{"formula": "Te2O3F2", "sg": "P-1", "case": "hydrogen in an interstitial position", "xc": "DD-RSH-CAM", "(+/−) charge transition level above the VBM [eV]": 4.58, "(+/−) charge transition level below the CBM [eV]": 1.26}
{"formula": "chalcopyrite CuGaTe2", "sg": "I-42d", "case": "Ga on Cu's site", "xc": "HSE06", "remark": "further charges may be stable", "(2+/0) charge transition level above the VBM [eV]": 0.73, "(2+/0) charge transition level below the CBM [eV]": 0.67}
{"formula": "Cu2HgGeSe2S2", "sg": "C2", "case": "selenium-site fluorine", "xc": "HSE06", "(+/0) charge transition level above the VBM [eV]": 0.76, "(+/0) charge transition level below the CBM [eV]": 0.00}
{"formula": "wurtzite GaN", "sg": "P63mc", "case": "Fe on Ga's site", "experiment": "GaN (P63mc): defect level below the conduction band 0.58 eV (for Fe, acceptor, Ga site, electron trap E3, DLTS), defect level below the conduction band 0.5 eV (for Fe, acceptor-like trap, approximate)", "xc": "DD-RSH-CAM", "(+/0) charge transition level above the VBM [eV]": 0.17, "(+/0) charge transition level below the CBM [eV]": 3.46, "(0/−) charge transition level above the VBM [eV]": 3.32, "(0/−) charge transition level below the CBM [eV]": 0.31}
{"formula": "Cd5TeS4", "sg": "I-4m2", "case": "interstitial S", "xc": "r2SCAN+rVV10 with HSE06 band edges", "(+/0) charge transition level above the VBM [eV]": 0.24, "(+/0) charge transition level below the CBM [eV]": 1.15}
{"formula": "AgAsTeO6", "sg": "P-31c", "case": "native oxygen interstitial", "xc": "DD-RSH-CAM", "remark": "further charges may be stable", "(0/2−) charge transition level above the VBM [eV]": 3.78, "(0/2−) charge transition level below the CBM [eV]": 0.03}
{"formula": "paralaurionite (Pb(OH)Cl)", "case": "oxygen-site carbon", "xc": "DD-RSH-CAM", "remark": "further charges may be stable", "(4+/3+) charge transition level above the VBM [eV]": 1.57, "(4+/3+) charge transition level below the CBM [eV]": 3.04, "(3+/2+) charge transition level above the VBM [eV]": 1.85, "(3+/2+) charge transition level below the CBM [eV]": 2.76, "(2+/+) charge transition level above the VBM [eV]": 2.30, "(2+/+) charge transition level below the CBM [eV]": 2.31}
{"formula": "Y2Mo4O15", "sg": "P2_1/c", "case": "molybdenum-site niobium, site 4e at 0.12 0.1 0.16", "xc": "r2SCAN with HSE06 band edges", "remark": "further charges may be stable", "(2+/+) charge transition level above the VBM [eV]": 0.75, "(2+/+) charge transition level below the CBM [eV]": 4.05}